Computed values

FeMo4 (space group #87) / DFT-r2SCAN / conventional cell volume (10 atoms): 150.4 Å³